Simulation summary

Calculations on (212)-oriented NiSi contact on (001)-oriented silicon, with nitrogen substituted for silicon at the interface (1.69×10¹⁴ per cm²) with r²SCAN (remark: another sort of site lies lower; an idealized interface; this method failed its lab check) yield a dopant-induced shift of the electron Schottky barrier of -0.01 eV.

With HSE, we obtain for In occupying the Si site at the junction of C49 TiSi$_{2}$(010) with Si(001) (1.69×10¹⁴ per cm²) (remark: a nearly equal site gives another shift; an idealized interface; the same calculation in r2SCAN failed its lab check) a dopant-induced shift of the electron Schottky barrier of 0.22 eV.

With r²SCAN, we obtain for CoSi$_{2}$(001) contact to Si(001) with Co at half-monolayer coverage and carbon substituted for silicon at the interface (1.69×10¹⁴ per cm²) (remark: another sort of site lies lower; a lone dopant may differ; an idealized interface; this method failed its lab check) a dopant-induced shift of the electron Schottky barrier of 0.00 eV.

With r²SCAN, we obtain for Se occupying the Si site at the junction of C49 TiSi$_{2}$(010) with Si(001) (0.84×10¹⁴ per cm²) (remark: an idealized interface; this method failed its lab check) a dopant-induced shift of the electron Schottky barrier of 0.13 eV.

With r²SCAN, we obtain for Y substituting for Ti at the C49-TiSi$_{2}$(010)/Si(001) interface (0.84×10¹⁴ per cm²) (remark: an idealized interface; this method failed its lab check) a dopant-induced shift of the electron Schottky barrier of 0.00 eV.

Calculations on O as an interstitial at the interface of NiSi(212) on Si(001) (1.69×10¹⁴ per cm²) with r²SCAN (remark: another sort of site lies lower; an idealized interface; this method failed its lab check) yield a dopant-induced shift of the electron Schottky barrier of -0.04 eV.

Calculations on Si in place of Ge at the interface of TiGe2(010) on Ge(001) (1.24×10¹⁴ per cm²) with HSE (remark: an idealized interface; the same calculation in r2SCAN failed its lab check) yield a dopant-induced shift of the electron Schottky barrier of -0.01 eV.

With HSE, we obtain for La in place of Co at the interface of CoSi2(110) on Si(110) (1.59×10¹⁴ per cm²) (remark: another sort of site lies lower; a lone dopant may differ; an idealized interface; the same calculation in r2SCAN failed its lab check) a dopant-induced shift of the electron Schottky barrier of -0.08 eV.